- Zr5Pd5Cu2Au8 (#13): r2SCAN mass per unit volume 13.18 g/cm³, energy above the convex hull of competing phases 33 meV/atom, cohesive energy 4.81 eV per atom, density of states at the Fermi level 0.37 per eV per atom
- Bi2IrTe5 (#12): r²SCAN+rVV10 mass per unit volume 8.46 g/cm³, energy above the convex hull of competing phases 53 meV/atom, cohesive energy 3.39 eV per atom, density of states at the Fermi level 0.13 per eV per atom
- CuO (P42/mmc): r2SCAN mass per unit volume 6.14 g/cm³, cohesive energy 4.13 eV per atom [experiment: CuO (C2/c): cohesive energy = 744.8 kJ/mol (standard enthalpy of atomisation at 298 K); CuO (tenorite, C2/c): density = 6450 kg/m³]
- CaFeCuC (#129): r2SCAN mass per unit volume 4.90 g/cm³
- Ba2ZnMoO6 (#166): r2SCAN mass per unit volume 6.39 g/cm³, energy above the convex hull of competing phases 31 meV/atom, cohesive energy 5.38 eV per atom
- Rb2InGaS4 (#10): r2SCAN mass per unit volume 4.188 g/cm³, mean NN distance 2.733 Å, lattice constant a 6.608 Å, unit cell dimension b 3.828 Å, unit-cell parameter c 7.892 Å, β (conventional cell) 106.1 deg
- silicon magnesium potassium zinc oxide glass (Mg/(Si+Mg+K+Zn) = 0.28, K/(Si+Mg+K+Zn) = 0.13, Zn/(Si+Mg+K+Zn) = 0.06): r²SCAN+rVV10 (remark: a learned potential made the glass) mass density ρ_m 2.631 g/cm³, Young modulus 64.483 GPa, avg. CN of cations 4.635, avg. bond length 2.043 Å, formation energy -2.857 eV per atom
- Au2CSe (#1): r²SCAN+rVV10 mass per unit volume 11.03 g/cm³, energy above the convex hull of competing phases 55 meV/atom, cohesive energy 4.50 eV per atom, density of states at the Fermi level 0.19 per eV per atom